Calculations on BiScSe$_{3}$ in Pnma with HSE06, on the structure from r²SCAN+rVV10 yield a HSE06 electronic dielectric constant of 9.23.

Calculations on a scandium vacancy in pyrochlore-type scandium pyrosilicate with r²SCAN with HSE06 band edges yield an emission FWHM at 300 K for electron capture in charge state -2 of 0.79 eV.

With r²SCAN+U, we obtain for Tl$_{2}$Nb$_{6}$VCl$_{18}$ in R-3 (for T = 300 K) a median MFP of heat-carrying phonons of 1.6 nm, a v$_{median}$ of heat-carrying phonons of 0.88 km/s and a median phonon scattering time for heat-carrying modes of 2.4 ps.

Calculations on WRu$_{2}$Pt in P4/mmm with BEEF-vdW yield a ΔH$_{f}$ of -0.15 eV atom⁻¹.